crystal	space group	system	theory	remark	result
O₄TaTi	Pc	-	r2SCAN+U	-	calculated minimum direct energy gap 1.30 eV
Ba₃C₄Ni	C2/m	-	HSE06	-	calculated band gap 0.00 eV
zinc hydroxide phosphate	P1̄	n-type conduction	r2SCAN+SOC	-	thermoelectric power (TEP) at 300 K with doping of 1e+18 per cubic centimetre -384 uV/K; thermoelectric power (TEP) at 300 K with doping of 1e+19 per cubic centimetre -195 uV/K; thermoelectric power (TEP) at 300 K with doping of 1e+20 per cubic centimetre -59 uV/K
BeS₂Zn	Cm	(010) surface plane, 7.2 Å thick film	PBEsol	-	calculated direct band gap 3.329 eV
C20H10O18Sm2	P-1	-	r2SCAN+rVV10	-	K_0 51 GPa
AgTi₂	I4/mmm	-	MS-B86bl	-	density of states N(E) averaged over approximately E_F ± 0.2 eV 0.526 states/eV per atom; average band velocity magnitude at E_F 3.856 10⁵ m/s
HfN₂Zn	P3m1	-	a photodiode's simulation (drift-diffusion, with HSE06's gap and AMSET on r2SCAN's bands)	-	η × f_3dB 0.00 GHz; QE at 405 nm 0.00 %
CaIrSn2	Cmcm	neutral Ca vacancy, Ca-rich	r2SCAN	-	formation energy of the unrelaxed defect 2.92 eV; ΔM_tot 0.0 Bohr magnetons
AuZr	P4/mmm	(101) surface plane, 9.8 Å thick film	HSE06	-	calculated band gap 0.00 eV
Cs4IrO4	C2/m	-	r2SCAN	-	Cs root mean square displacement (1D RMSD) at 0 K 0.046 Å; Ir root mean square displacement (1D RMSD) at 0 K 0.034 Å; O root mean square displacement (1D RMSD) at 0 K 0.070 Å
Au₃BaGa₄	P4/mmm	-	r2SCAN	-	reflectance (λ = 450 nm) 64 %; reflectance (λ = 550 nm) 71 %; reflectance (λ = 633 nm) 71 %; reflectance (λ = 650 nm) 71 %
AlTlBi2	I-42d	-	LDA	-	lowest ω_opt(Γ) (< 0 if imaginary) 18.58 cm-1
AgAu₃Ba₂Zn₄	P4̄m2	(112) surface plane, top layer AuZn, then Ba₂AgAuZn₂	r2SCAN	-	E_surf 0.66 J/m²
Al₂CsFI₆	Pa3̄	(211) surface plane	r2SCAN	perhaps lowered by a distortion	E_surf 0.05 J/m²
BeGe₂Hf₃Ti₃	P6̄2m	-	r2SCAN	-	modulus of rigidity 97 GPa; tensile modulus 236 GPa
galena (lead monosulfide)	Fm3̄m	n-type conduction	HSE06+SOC	-	thermoelectric power (TEP) at 600 K with doping of 1e+18 per cubic centimetre -217 uV/K; thermoelectric power (TEP) at 600 K with doping of 1e+19 per cubic centimetre -233 uV/K; thermoelectric power (TEP) at 600 K with doping of 1e+20 per cubic centimetre -102 uV/K
Ir₂PdTa₃	P4/mmm	-	HSE06	-	density of states N(E) averaged over approximately E_F ± 0.2 eV 0.597 states/eV per atom
B₇N₅P₂	R3m	Si(P) (site 2 of 2), 12.5% Si substitution	r2SCAN	doubtful: the k-mesh, or the interpolation on it, may be too coarse	cell length a 2.720 Å; unit-cell parameter c 48.45 Å; ⟨d⟩ from the doped site to its 4 NNs 1.912 Å; change in average atomic volume -0.495 %
Ag₃Ba₂MgSb₄	P4̄m2	-	r2SCAN+rVV10	-	Fermi-level DOS projected onto Ba 5d orbitals (per eV per Ba atom) 0.054; Fermi-level DOS projected onto Ag 4d orbitals (per eV per Ag atom) 0.025; Fermi-level DOS projected onto Sb 5s orbitals (per eV per Sb atom) 0.021; Fermi-level DOS projected onto Sb 5p orbitals (per eV per Sb atom) 0.17
Al₂InY₅	I4/mcm	-	r2SCAN	-	Fermi-level DOS projected onto Y 4d orbitals (per eV per Y atom) 0.71; Fermi-level DOS projected onto In 5s orbitals (per eV per In atom) 0.007; Fermi-level DOS projected onto In 5p orbitals (per eV per In atom) 0.13; Fermi-level DOS projected onto Al 3p orbitals (per eV per Al atom) 0.29
LiInSe2	Pna21	-	r2SCAN+rVV10	-	elastic constant C11 58.2 GPa; elastic constant C12 28.2 GPa; elastic constant C13 22.6 GPa; elastic constant C22 50.3 GPa; elastic constant C23 21.7 GPa; elastic constant C33 65.1 GPa
La₄RuSn₈	Pmm2	-	r2SCAN	-	5d orbital population per La atom (occupied states) 2.2; normalized first moment of the occupied La 5d projected density of states about E_F -1.91 eV; 4f orbital population per La atom (occupied states) 0.1; normalized first moment of the occupied La 4f projected density of states about E_F -1.25 eV; 4d orbital population per Ru atom (occupied states) 7.6; normalized first moment of the occupied Ru 4d projected density of states about E_F -1.98 eV
ScPSe3S	P-1	self-trapped hole	r2SCAN+rVV10	-	energy gain upon self-trapping 0.16 eV; energy level above the valence band maximum 0.65 eV; energy cost of the lattice distortion 0.49 eV
CuSe₃SnY	P2₁/m	-	r2SCAN+SOC	-	valence-band spin-splitting energy 0.00 meV; valence-band spin-splitting coefficient α 0.00 eV Å; spin splitting of the conduction band 0.00 meV; spin-splitting coefficient α_CB 0.00 eV Å